First-principles data

Pd2P (Fm-3m); r²SCAN; unit cell volume (12 atoms): 184.2 Å³
MgPt5Be4 (P4/mmm); r²SCAN; unit cell volume: 121.7 Å³; number of formula units Z: 1; volume per atom: 12.17 Å³
ruthenium platinum nickel germanide RuPtNi₂Ge₄ (Pm, monoclinic); MACE-MPA-0 (machine-learned potential); unit-cell volume (Z = 1): 120.3 Å³
Ga4B6P7O28(PO4)3 (P-4); r²SCAN; unit cell volume: 709.2 Å³; number of atoms in the cell: 60; volume per atom: 11.82 Å³
La₃CoAg₂ intermetallic (Cmmm, orthorhombic); r²SCAN; unit cell volume (12 atoms): 319.8 Å³
strontium palladium antimonide SrPdSb (Pnma, orthorhombic); r²SCAN; unit cell volume (Z = 4): 299.9 Å³
tantalum hydride TaH₂ (Fm-3m, cubic); LDA; unit cell volume: 89.05 Å³; number of formula units Z: 4; volume per atom: 7.421 Å³
Au (Fm-3m); EAM (force field); volume of the conventional unit cell (4 atoms): 67.92 Å³